First-principles data

We ran HISS on Pt$_4$Mg$_3$In$_5$ (No. 215) and found that its cell volume V is 254.5 Å³ and its number of atoms in the cell is 12.

We ran DFT (LDA) on In$_2$GaAlSb$_4$ (No. 115) and found that its cell volume V is 246.9 Å³, its number of atoms in the cell is 8 and its volume per atom is 30.87 Å³.

When MgZn$_3$SSe$_3$ (No. 8) is calculated with r²SCAN+D4, the cell volume V is 360.4 Å³ and the number of formula units Z is 2.

We ran DFT-PBEsol on Pd$_6$CoAl$_2$ (No. 69) and found that its cell volume V is 498.9 Å³, its number of formula units Z is 4 and its volume per atom is 13.86 Å³.